Computed values

Calculations on ordered Cd₀.₄Zn₀.₆S₀.₄Se₀.₆ in R3m (+2% biaxial strain in the (11-20) plane) with DFT-HSE06 yield a softest optical mode frequency at q = 0 (negative if unstable) of 32.41 cm⁻¹.
Calculations on MnNb₄S₈ in P6₃/mmc with DFT-HSE06 yield a calculated energy band gap of 0.0 eV.
With r²SCAN+D4, we obtain for SiTeS in P21/c a calculated density of 3.46 g cm⁻³ and an energy relative to competing phases of 29 meV atom⁻¹.
With DFT-r2SCAN, we obtain for Co₃Sb₅As in P2/m a 3d-projected local density of states at the Fermi level per eV per cobalt atom of 0.46, a 5s-projected local density of states at the Fermi level per eV per antimony atom of 0.016, a 5p-projected local density of states at the Fermi level per eV per antimony atom of 0.17, a 4s-projected local density of states at the Fermi level per eV per arsenic atom of 0.015 and a 4p-projected local density of states at the Fermi level per eV per arsenic atom of 0.15.
With DFT-r2SCAN, we obtain for Zr2S3 in C2/m an average Bader charge of Zr of 1.94 e and an average Bader charge of S of -1.29 e.
With DFT-r2SCAN, we obtain for Dy₃GaS₆ in Cmc2₁ a V/N of 23 Å³ per atom.
With DFT-r2SCAN, we obtain for BiSc₆O₁₂ in R-3 a net spin moment of 0.1 μB per atom.
Calculations on ScTi₄Al₅ in P4/mmm with PBEsol+DMFT yield a largest long-lived d-shell local moment in the paramagnetic state of 0.294 Bohr magnetons, a largest instantaneous d-shell moment m_inst of 1.660 Bohr magnetons and a ratio of the quasiparticle effective mass to the band mass of 1.230.
Calculations on monoclinic AlGa₃N₄(010) [wurtzite (11-20)] deposited on cubic SiGe(110) with r²SCAN+rVV10 with HSE06 band edges yield a VBO (AlGa₃N₄ relative to SiGe) of -2.10 eV and a CBO (AlGa₃N₄ relative to SiGe) of 0.629 eV.
With DFT-HSE06, we obtain for MgScCu₂ in Fm-3m (+2% biaxial strain in the (111) plane) a calculated energy band gap of 0.0 eV.
With DFT-HSE06, we obtain for AlTaW₂O₈ in P2/c a calculated energy band gap of 1.3 eV.
Calculations on MnVCo₃Ni₃ in Amm2 with PET-OMat-S (machine-learned potential) (remark: without LO-TO splitting) yield a top zone-centre optical mode of 277 cm⁻¹.
Calculations on Zn₂MoO₄(SeO₃) in P2₁ (at 300 K) with DFT-r2SCAN yield a κ_L ∥ a (within one 100 nm grain) of 1.2 W/m-K, a single-grain lattice thermal conductivity κ_l (b axis, 100 nm grain) of 0.96 W/m-K and a grain-interior phonon thermal conductivity parallel to c at 100 nm grain size of 0.97 W/m-K.
Calculations on SrPd₄Sn₂ in I4/mcm with DFT-r2SCAN yield a C11 of 143 GPa, a C12 of 79.9 GPa, a C13 of 93.9 GPa, a C33 of 174 GPa, a C44 of 21.8 GPa and a C66 of 15.2 GPa.
With r²SCAN + SOC, we obtain for holes in Pb(OH)I in Pnma a 300 K Seebeck coefficient when doped to 1e+18 carriers per cubic centimeter of 608 μV/K, a 300 K Seebeck coefficient when doped to 1e+19 carriers per cubic centimeter of 411 μV/K, a 300 K Seebeck coefficient when doped to 1e+20 carriers per cubic centimeter of 223 μV/K and a 300 K Seebeck coefficient when doped to 1e+21 carriers per cubic centimeter of 90 μV/K.
With PET-OMat-S (machine-learned potential), we obtain for Hf2RuRh in Fm-3m a V/N of 17 Å³ per atom.
Calculations on LiInAs in P-3m1 with DFT-r2SCAN yield a m_e* of 0.07 m₀.
Calculations on perovskite CaSnO₃(010) on top of tetragonal SrWO₄(001) with r²SCAN+rVV10 yield a work of separation W_sep of 1.53 J m⁻², a shortest film–substrate distance of 2.21 Å and an interface dipole potential step ΔV of 0.46 eV.
With r²SCAN + SOC, we obtain for Ba₂SnTe₂S₂ in P2₁/m (remark: The undoped crystal's own electrons and holes change the coefficient by 10 μV/K or more up to 10¹⁸ per cm³ at 900 K, and the second set's often at heavier doping and lower temperature too. Those values hang on the gap, and on giving electrons and holes the same relaxation time. r2SCAN usually makes a gap too narrow. HSE06 gives these bands a gap of 1.30 eV) a Seebeck coefficient at zero doping and T = 600 K of -261 μV/K and a Seebeck coefficient at zero doping and T = 900 K of -240 μV/K.
With r²SCAN+rVV10, we obtain for Al2Te3 in Cc a m_e* (DOS) of 0.75 m₀, an electron effective density of states (Nc) at room temperature of 1.6e+19 cm⁻³, an energy offset of the second conduction band from the first of 0.09 eV, an effective hole mass of 0.73 m₀, a hole DOS effective mass of 1.4 m₀ and a valence-band effective DOS at room temperature of 4.3e+19 cm⁻³.
Calculations on cubic Ir(111) on top of trigonal CaI₂(0001) with r²SCAN+rVV10 (remark: this method failed a lab check: work of separation) yield a work of separation W_sep of 0.378 J m⁻².
With r²SCAN+rVV10, we obtain for tetragonal Ba₂HfS₄(001) on top of tetragonal CaMoO₄(101) a work of separation W_sep of 0.76 J m⁻², a shortest film–substrate distance of 2.65 Å and an interface dipole potential step ΔV of 0.35 eV.
Calculations on the (0001) face of Ba₆In₅N in R-3c (terminated by a half layer of In over 3 Ba) with DFT-r2SCAN yield a mean in-plane tensile surface stress of 0.1 N/m.
Calculations on La₂PdAu in P2₁/m with DFT-r2SCAN yield an unscreened free-electron (Drude) plasma energy of 4.24 eV, a lowest principal unscreened plasma frequency of 3.92 eV, an energy of the lowest plasmon mode of 11.77 eV, a −ε′/ε″ (633 nm) of 0.34, a total solar absorptance of an opaque surface of 42 % and a visible light transmission (VLT) through a 10 nm film of 40 %.
With DD-RSH-CAM with spin-orbit coupling, we obtain for Ag2ZnSnS4 in I-42m a calculated energy band gap of 1.8 eV.
With DFT-r2SCAN, we obtain for AgMgF₆ in P-31c a hull distance of 40 meV atom⁻¹, a cohesive energy per atom of 3.22 eV atom⁻¹ and a calculated density of 4.20 g cm⁻³.
Calculations on Ga substituting for Cd in CdHgS2 in I-42d (1 in 8) with DFT-r2SCAN yield a substitution energy E_sub of 0.4 eV.
Calculations on BiTa₃(PO₄)₆ in R3 with DFT-r2SCAN yield a m_e* of 6.50 m₀.
With DFT-r2SCAN, we obtain for Y₆Mg₂₃C in Fm-3m a C11 of 64.5 GPa, a C12 of 33.4 GPa and a C44 of 37.2 GPa.
With r²SCAN+U, we obtain for Na₃Ba₂NpO₆ in C2/m a calculated energy band gap of 1.6 eV.
With DFT-r2SCAN, we obtain for Pd₆Al in R-3m an Im ε_inter at ħω = 0.5 eV of 118, an Im ε_inter at ħω = 0.75 eV of 47, an Im ε_inter at ħω = 1 eV of 38, an Im ε_inter at ħω = 1.25 eV of 29, an Im ε_inter at ħω = 1.5 eV of 24 and an Im ε_inter at ħω = 2 eV of 17.
Calculations on Cu₂NiPS₄ in I-4 with DFT-HSE06 yield a calculated energy band gap of 1.4 eV.